DFT results

r²SCAN run on Ga8RuU2 (space group P4/mmm, #123) finished: net magnetic moment μ = 0.0 μ_B/atom
r²SCAN run on Al3Mo2 (space group P-3m1, #164) finished: net magnetic moment μ = 0.0 μ_B/atom
r²SCAN run on Ni3SiSn (space group P-6m2, #187) finished: net magnetic moment μ = 0.0 μ_B/atom
HSEsol run on AgBaSe3Y (space group Cmcm, #63) finished: net magnetic moment μ = 0.0 μ_B/atom
GGA-PBE run on CN3Th4 (space group Pm-3m, #221) finished: net magnetic moment μ = 0.0 μ_B/atom
r2SCAN+rVV10 run on PdSCl (space group C2/m) finished: net magnetic moment μ = 0.0 μ_B/atom
r²SCAN run on C2Na2Pt (space group P-3m1, #164) finished: net magnetic moment μ = 0.0 μ_B/atom
r²SCAN run on EuTh2MgP4 (space group R-3m) (remark: the magnetic order is undecided) finished: net magnetic moment μ = 0.0 μ_B/atom
r2SCAN+rVV10 run on LaMoN3 (space group R3c, #161) finished: net magnetic moment μ = 0.0 μ_B/atom
r²SCAN run on BePSbSc6 (space group P-6, #174) finished: net magnetic moment μ = 0.7 μ_B/atom
r2SCAN+rVV10 run on BrCrO (space group Pmmn, #59) (remark: the magnetic order is undecided) finished: net magnetic moment μ = 1.0 μ_B/atom
GGA-PBEsol run on Sc3GaS6 (space group Cmc21) finished: net magnetic moment μ = 0.0 μ_B/atom